First-principles data

At the DFT-r2SCAN level, Sr5In5Si (P-6m2) shows a reflectance at 450 nm of 54 %, a reflectance at 550 nm of 58 %, a reflectance at 633 nm of 58 % and a reflectance at 650 nm of 57 %.
At the r2SCAN+rVV10 level, La6AsP3S2 (C2/m) shows a reflectance at 450 nm of 28 %, a reflectance at 550 nm of 28 %, a reflectance at 633 nm of 25 % and a reflectance at 650 nm of 24 %.
According to DFT-r2SCAN, Al2Cu5Ba (Immm, no. 71) has a reflectance at 450 nm of 56 %, a reflectance at 550 nm of 73 %, a reflectance at 633 nm of 81 % and a reflectance at 650 nm of 81 %.
At the DFT-r2SCAN level, Hf3Zr4Co2 (C2/m) shows a reflectance at 450 nm of 51 %, a reflectance at 550 nm of 55 %, a reflectance at 633 nm of 55 % and a reflectance at 650 nm of 55 %.
According to r2SCAN+rVV10, Y2LaP (R-3m, no. 166) has a reflectance at 450 nm of 41 %, a reflectance at 550 nm of 41 %, a reflectance at 633 nm of 47 % and a reflectance at 650 nm of 50 %.
According to DFT-r2SCAN, GaCo2Nb2 (P4/mbm, no. 127) has a reflectance at 450 nm of 60 %, a reflectance at 550 nm of 58 %, a reflectance at 633 nm of 59 % and a reflectance at 650 nm of 59 %.
At the DFT-r2SCAN level, SnAl2Ru3 (P4/mmm, no. 123) shows a reflectance at 450 nm of 45 %, a reflectance at 550 nm of 38 %, a reflectance at 633 nm of 30 % and a reflectance at 650 nm of 29 %.
According to DFT-r2SCAN, InNiMg2 (P6_3/mmc, no. 194) has a reflectance at 450 nm of 61 %, a reflectance at 550 nm of 55 %, a reflectance at 633 nm of 56 % and a reflectance at 650 nm of 57 %.
At the DFT-r2SCAN level, AlAgSc2 (P4/mmm, no. 123) shows a reflectance at 450 nm of 48 %, a reflectance at 550 nm of 53 %, a reflectance at 633 nm of 61 % and a reflectance at 650 nm of 61 %.
At the DFT-r2SCAN level, PdRh2La4 (I-42d, no. 122) shows a reflectance at 450 nm of 50 %, a reflectance at 550 nm of 52 %, a reflectance at 633 nm of 53 % and a reflectance at 650 nm of 54 %.
At the DFT-r2SCAN level, Ru2EuSi2 (I4/mmm, no. 139) shows a reflectance at 450 nm of 42 %, a reflectance at 550 nm of 45 %, a reflectance at 633 nm of 45 % and a reflectance at 650 nm of 45 %.
At the DFT-r2SCAN level, BiGa3Pt4Ca2 (P-4m2, no. 115) shows a reflectance at 450 nm of 50 %, a reflectance at 550 nm of 63 %, a reflectance at 633 nm of 66 % and a reflectance at 650 nm of 65 %.
According to DFT-r2SCAN, Al4Pd4Sc3 (Immm, no. 71) has a reflectance at 450 nm of 50 %, a reflectance at 550 nm of 59 %, a reflectance at 633 nm of 63 % and a reflectance at 650 nm of 62 %.
According to DFT-r2SCAN, Au3GeBi2 (Imm2) has a reflectance at 450 nm of 71 %, a reflectance at 550 nm of 73 %, a reflectance at 633 nm of 72 % and a reflectance at 650 nm of 73 %.
According to DFT-r2SCAN, Zr6CoZn (I4/mmm) has a reflectance at 450 nm of 53 %, a reflectance at 550 nm of 56 %, a reflectance at 633 nm of 60 % and a reflectance at 650 nm of 60 %.
At the DFT-r2SCAN level, Ti2InSr3O9 (P-3m1, no. 164) shows a reflectance at 450 nm of 13 %, a reflectance at 550 nm of 11 %, a reflectance at 633 nm of 9 % and a reflectance at 650 nm of 9 %.
According to DFT-r2SCAN, Ba2SnSbO6 (Fm-3m) has a reflectance at 450 nm of 5 %, a reflectance at 550 nm of 1 %, a reflectance at 633 nm of 9 % and a reflectance at 650 nm of 14 %.
According to DFT-r2SCAN, Sc3SbPO (P2_1/m, no. 11) has a reflectance at 450 nm of 38 %, a reflectance at 550 nm of 37 %, a reflectance at 633 nm of 33 % and a reflectance at 650 nm of 33 %.
According to DFT-r2SCAN, Al3ZnNb2 (P6_3/mmc, no. 194) has a reflectance at 450 nm of 52 %, a reflectance at 550 nm of 52 %, a reflectance at 633 nm of 55 % and a reflectance at 650 nm of 55 %.
According to DFT-r2SCAN, ScY2Se3 (Immm, no. 71) has a reflectance at 450 nm of 12 %, a reflectance at 550 nm of 53 %, a reflectance at 633 nm of 66 % and a reflectance at 650 nm of 68 %.
At the DFT-r2SCAN level, D023 Ag3Mg shows a reflectance at 450 nm of 55 %, a reflectance at 550 nm of 91 %, a reflectance at 633 nm of 95 % and a reflectance at 650 nm of 95 %.
At the DFT-r2SCAN level, GaCoFeSi (F-43m, no. 216) shows a reflectance at 450 nm of 44 %, a reflectance at 550 nm of 50 %, a reflectance at 633 nm of 52 % and a reflectance at 650 nm of 52 %.
According to DFT-r2SCAN, TlYb2 (Pnma, no. 62) has a reflectance at 450 nm of 56 %, a reflectance at 550 nm of 55 %, a reflectance at 633 nm of 56 % and a reflectance at 650 nm of 55 %.
At the DFT-r2SCAN level, YMg4Au5 (P4/mmm) shows a reflectance at 450 nm of 76 %, a reflectance at 550 nm of 77 %, a reflectance at 633 nm of 74 % and a reflectance at 650 nm of 74 %.
According to DFT-r2SCAN, Heusler SnPd2Sc (Fm-3m, no. 225) has a reflectance at 450 nm of 33 %, a reflectance at 550 nm of 41 %, a reflectance at 633 nm of 57 % and a reflectance at 650 nm of 60 %.
At the DFT-r2SCAN level, In15Mg4Ca (P4/mmm, no. 123) shows a reflectance at 450 nm of 87 %, a reflectance at 550 nm of 88 %, a reflectance at 633 nm of 89 % and a reflectance at 650 nm of 89 %.
According to DFT-r2SCAN, GaTiRh2 (I4/mmm, no. 139) has a reflectance at 450 nm of 51 %, a reflectance at 550 nm of 51 %, a reflectance at 633 nm of 49 % and a reflectance at 650 nm of 48 %.
According to DFT-r2SCAN, InAu6Ge2 (C2/m, no. 12) has a reflectance at 450 nm of 72 %, a reflectance at 550 nm of 75 %, a reflectance at 633 nm of 76 % and a reflectance at 650 nm of 76 %.
According to DFT-r2SCAN, In2MgSc (Cmcm, no. 63) has a reflectance at 450 nm of 55 %, a reflectance at 550 nm of 58 %, a reflectance at 633 nm of 60 % and a reflectance at 650 nm of 60 %.
According to DFT-r2SCAN, In2Pt3Rh (Pmc2_1, no. 26) has a reflectance at 450 nm of 55 %, a reflectance at 550 nm of 59 %, a reflectance at 633 nm of 62 % and a reflectance at 650 nm of 62 %.
At the DFT-r2SCAN level, BaTaTeO6 (P-31c) shows a reflectance at 450 nm of 21 %, a reflectance at 550 nm of 18 %, a reflectance at 633 nm of 13 % and a reflectance at 650 nm of 13 %.
According to DFT-r2SCAN, Ca8RhIn2 (C2/m) has a reflectance at 450 nm of 51 %, a reflectance at 550 nm of 56 %, a reflectance at 633 nm of 58 % and a reflectance at 650 nm of 58 %.